DFT results

Cs₅AuP₂ (space group R3̄m, No. 166) / r2SCAN meta-GGA / unit cell volume (hexagonal axes) 919.5 Å³ / number of formula units Z 3
Ga₅P₂As₃ (space group I4̄m2, No. 119) / GFN1-xTB (tight binding) / volume of the unit cell 467.2 Å³ / number of atoms in the cell 20
Ga4NAs2Sb (space group I-42m) / DFT (PBEsol) / conventional cell volume 324.3 Å³ / number of formula units Z 2
YNi₁₂Si₆ (space group R3̄m, No. 166) / DFT (PBE) / unit cell volume (hexagonal axes, 57 atoms) 725.6 Å³ / volume per atom 12.73 Å³
PtB (space group Fmmm, No. 69) / MACE-MPA-0 (machine-learned potential) / unit-cell volume (16 atoms) 221.5 Å³
NiSi₂ (space group Fm3̄m, No. 225) / DFT (PBEsol) / unit cell volume 156.6 Å³ / number of formula units Z 4
Sr2Pb6La4V5S22 (space group P-1) / r2SCAN+rVV10 / unit cell volume 887.2 Å³ / number of formula units Z 1
SrPtIn₂ (space group Cmcm, No. 63) / PET-OMat-S (machine-learned potential) / unit cell volume (16 atoms) 402.7 Å³
Na₂Ni₂F₇ (space group Imma, No. 74) / PBE+U / unit cell volume (Z = 4) 556.2 Å³
MgPtBe₄ (space group F4̄3m, No. 216) / r2SCAN meta-GGA / cell volume (Z = 4) 243.8 Å³
RhPtO₄ (space group Cmmm, No. 65) / MACE-MPA-0 (machine-learned potential) / unit cell volume 133.7 Å³ / number of atoms in the cell 12
NbAu₅ (space group P2/m, No. 10) / r2SCAN+D3(BJ)-ATM / volume of the conventional unit cell 105.0 Å³ / number of formula units Z 1
Nb₂W₂SSe₇ (space group Pm, No. 6) / PBE+D3(BJ) / unit cell volume 242.0 Å³ / number of formula units Z 1
Mn₅Br₈ (space group C2/m, No. 12) / r2SCAN+U / cell volume V 751.1 Å³ / number of atoms in the cell 26 / volume per atom 28.89 Å³
gamma-CuTi-type TiAg / vdW-DF3-opt2 / unit-cell volume 67.72 Å³ / number of formula units Z 2
TlHgInBr₃Cl₃ (space group P1, No. 1) / SevenNet-l3i5 (machine-learned potential) / conventional cell volume 318.6 Å³ / number of atoms in the cell 9 / volume per atom 35.40 Å³
ZrTa₄C₅ (space group I4/mmm, No. 139) / PET-OMAD-S (machine-learned potential) / unit cell volume (Z = 2) 224.7 Å³
alpha-NaMnO2 (space group C2/m) / r2SCAN+U / unit cell volume 86.32 Å³ / number of atoms in the cell 8
cubic perovskite KMgF₃ / SevenNet-l3i5 (machine-learned potential) / unit-cell volume (Z = 1) 66.54 Å³
LiMg₂AlSe₄ (space group I4̄2m, No. 121) / HSE06 hybrid DFT / volume of the unit cell 398.9 Å³ / number of formula units Z 2
LiLaP2Se6 (space group R3) / r2SCAN+D4 / cell volume (hexagonal axes, 30 atoms) 793.8 Å³
CaZn₅Te₆ (space group P3̄1m, No. 162) / PET-OMat-S (machine-learned potential) / unit cell volume (Z = 1) 309.6 Å³ / volume per atom 25.80 Å³
Y₂Ni₄Ga₃Si (space group P4̄m2, No. 115) / r2SCAN meta-GGA / cell volume V (Z = 1) 156.8 Å³ / volume per atom 15.68 Å³
AlMgZnSbO₆ (space group R3, No. 146) / HSE06 hybrid DFT / unit cell volume (hexagonal axes, 30 atoms) 301.4 Å³
Li₂PdGe₂ (space group I4₁/amd, No. 141) / r2SCAN meta-GGA / cell volume 316.6 Å³ / number of formula units Z 4
Mg₂CdTe₃ (space group Cmc2₁, No. 36) / r2SCAN+rVV10 / cell volume V (24 atoms) 811.4 Å³
YMg₃Hf₁₂C₄N₁₂ (space group R3̄m, No. 166) / r2SCAN meta-GGA / cell volume V (hexagonal axes, 96 atoms) 1129 Å³
TaSi (space group Cmmm, No. 65) / r2SCAN meta-GGA / cell volume (Z = 2) 62.31 Å³
ThMn12-type YFe12 (space group I4/mmm) / r2SCAN meta-GGA / cell volume (26 atoms) 342.9 Å³
Zr₆RhAu (space group Pm3̄, No. 200) / r2SCAN meta-GGA / unit cell volume (8 atoms) 163.4 Å³ / volume per atom 20.43 Å³
TaNbSn (space group I4/mmm, No. 139) / r2SCAN meta-GGA / unit-cell volume 238.8 Å³ / number of formula units Z 4
CdHfN2 (space group P3m1) / HISS / volume of the unit cell 53.83 Å³ / number of formula units Z 1